DFT results

Rb$_{2}$AgAsS$_{4}$ (Fddd, orthorhombic)
functional: r²SCAN+rVV10
formation energy: -0.7 eV/atom

TaZn2Ga (P4/mmm)
functional: r²SCAN
formation energy: -0.2 eV/atom

intermetallic FeNiCo$_{6}$Al$_{4}$ (Pmmm, orthorhombic), (2,2) superlattice
functional: PET-OMat-S (machine-learned potential)
formation energy: -0.4 eV/atom

palladium silver carbide (PdAgC$_{2}$) (R$\bar{3}$m, rhombohedral)
functional: DFT-LDA
remark: doubtful: it includes the strain energy of another functional's geometry
formation energy: 1.7 eV/atom

ordered Zn$_{0.25}$Cd$_{0.75}$Se (Amm2, orthorhombic)
functional: PET-MAD-S 1.6 (machine-learned potential)
formation energy: -0.7 eV/atom

TlHF$_{2}$ (P6$_{3}$/mmc, hexagonal)
functional: r²SCAN
formation energy: -1.8 eV/atom

calcium iron cobalt silicide CaFeCoSi2 (I-4m2)
functional: r²SCAN
formation energy: -0.4 eV/atom

intermetallic MgYCuZn (F$\bar{4}$3m, cubic)
functional: PET-MAD-S 1.6 (machine-learned potential)
formation energy: -0.3 eV/atom

Ca2SnS4 (Pbam)
functional: r²SCAN
formation energy: -1.6 eV/atom

BaRhPt (Imma)
functional: r²SCAN
formation energy: -0.6 eV/atom

rubidium sodium zinc sulfide (RbNaZnS$_{2}$) (C2/c, monoclinic)
functional: HSE
formation energy: -1.1 eV/atom

MgMnNi4Au2N2 (I4/mmm)
functional: DFT-LDA
remark: not the ground state; doubtful: it includes the strain energy of another functional's geometry
formation energy: -0.4 eV/atom